DFT results

Pt<sub>3</sub>In<sub>2</sub>Sn (space group Cmcm); r2SCAN meta-GGA; mean Pt Bader volume 22.9 Å³; mean In Bader volume 17.6 Å³; mean Sn Bader volume 18.0 Å³
Zr3Pt3In2Al (space group Amm2); r2SCAN meta-GGA; average interband dielectric loss factor ε″ over the 800–2500 nm band 21
ordered HfZrMn<sub>3</sub>In<sub>0.5</sub>Ga<sub>0.5</sub> (space group P-3m1); r2SCAN meta-GGA; energy above the convex hull of competing phases 49 meV/atom; cohesive energy of the solid 4.30 eV per atom; N(E<sub>F</sub>) 0.73 per eV per atom
Ta<sub>3</sub>Cu<sub>2</sub>Al<sub>3</sub> (space group P3m1), (11-20) face, film thickness 4.4 Å; DFT (PBEsol); WF 4.3 eV
YAu<sub>2</sub>ZnAl (space group I-4m2); r2SCAN meta-GGA; formation energy -0.7 eV per atom
Sr<sub>5</sub>W<sub>3</sub>O<sub>14</sub> (space group Cc); r2SCAN meta-GGA; dominant Raman mode frequency 798 1/cm; percent of the area under the Raman spectrum due to the strongest band 16; Raman efficiency (strongest line) 340 ×10⁻⁹ per cm per sr; spectrally integrated Raman efficiency (all bands) 2200 ×10⁻⁹ per cm per sr; Tr(ε<sub>∞</sub>)/3 4.10
K<sub>3</sub>PuO<sub>4</sub> (space group Cmmm); r2SCAN+U; magnetic moment 0.0 Bohr magnetons per atom
BaCa<sub>2</sub>PbCl<sub>8</sub> (space group P2/m); r2SCAN+rVV10; hole mass m<sub>h</sub> at 11 degrees from [10−1] 0.78 mₑ; hole mass m<sub>h</sub> at 11 degrees from [101] 3.1 mₑ; effective mass of holes in the b direction 3.3 mₑ
NaLi<sub>2</sub>Ti<sub>4</sub>O<sub>8</sub> (space group P-4m2), wavelength: 555, thickness: 200; r2SCAN meta-GGA; a* value 35; b* color value (+ yellow, − blue) 20; chroma C* 40; α<sub>sol</sub> (flat surface) 59 %
ordered NaTa<sub>0.5</sub>Nb<sub>0.5</sub>O<sub>3</sub> (space group Imm2); HISS; calculated bandgap 4.4 eV
HfZr<sub>2</sub>Sn<sub>2</sub> (space group P4/mbm); r2SCAN meta-GGA; optical dielectric constant (real part, 633 nm) 4.1; imaginary part of the relative permittivity at 633 nm 19
Li<sub>2</sub>Ga (space group Cmcm), uniaxially strained by -1% along [010]; DFT (PBEsol); lowest optical phonon frequency at Γ (imaginary shown as negative) 66.00 1/cm
Ba<sub>5</sub>Ga<sub>3</sub>Al<sub>2</sub>Sn (space group P-6m2); r2SCAN meta-GGA; optical dielectric constant (real part, 633 nm) 2.7; imaginary part of the relative permittivity at 633 nm 20
Ca<sub>4</sub>TlPb<sub>3</sub> (space group Im-3m); DFT (PBEsol); ρ 7.09 g cm⁻³; energy above the convex hull of competing phases 8 meV/atom; N(E<sub>F</sub>) 0.56 per eV per atom
LiInSi<sub>2</sub>O<sub>6</sub> pyroxene; r2SCAN meta-GGA; mean Li Bader volume 3.4 Å³; mean In Bader volume 11.3 Å³; mean Si Bader volume 2.8 Å³; mean O Bader volume 15.4 Å³
TaPt<sub>3</sub>Zn<sub>2</sub> (space group P4/mmm); PET-OMat-S (machine-learned potential); lowest optical phonon frequency at Γ (imaginary shown as negative) 54.49 1/cm
amorphous As9Se91; r2SCAN with HSE06's shift (remark: a learned potential made the glass; this method failed a lab check: Tauc gap, between like materials); calculated Tauc-plot optical bandgap 1.556 eV
Co2Si-type dinickel germanide, Ge(3d) photoemission peak, reference: germanium, in space group 227; r2SCAN meta-GGA; BE relative to E<sub>F</sub> 29.05 eV; binding energy shift ΔE<sub>B</sub> -0.31 eV; initial-state contribution to the core-level shift 0.03 eV; screening correction to the initial-state core-level shift -0.34 eV
P4S6 (space group P21/m); r2SCAN + SOC; magnitude of the valence-band spin splitting 0.00 meV; valence-band spin-splitting coefficient α 0.00 eV Å; conduction-electron spin splitting 0.00 meV; conduction band spin splitting parameter α<sub>c</sub> 0.00 eV Å
La4ZrN4 (space group R-3m); r2SCAN+rVV10; E above hull 57 meV/atom; cohesive energy of the solid 6.16 eV per atom; ρ 6.90 g cm⁻³
BiInNbO<sub>6</sub> (space group P4<sub>2</sub>nm); r2SCAN meta-GGA; magnetic moment 0.0 Bohr magnetons per atom
LiBeN (space group P21/c), Cu on Be's site; r2SCAN with HSE06 band edges; 0–0 transition energy for hole capture starting from charge state -1 2.14 eV; relaxation energy for hole capture in charge state -1 0.69 eV; mean phonon energy ħω for hole capture at q = -1 81 meV; S (Huang–Rhys, lower bound) for h⁺ capture at q = -1 8.6; classical barrier for nonradiative hole capture in charge state -1 0.76 eV; photoluminescence peak energy for radiative recombination of a valence-band hole with the defect in charge state -1 1.45 eV
BeZn3TeS3 (space group Imm2), Cm order with 42% unlike pairs; r2SCAN meta-GGA; V/N 20 Å³/atom
Ba<sub>2</sub>InO<sub>3</sub>F (space group P4/nmm); r2SCAN meta-GGA; electron Fröhlich coupling constant 2.56; electron polaron binding energy 118 meV; electron polaron effective mass 0.66 mₑ; Fröhlich α (holes) 4.47; polaron binding energy for holes 213 meV; average ħω_LO 44 meV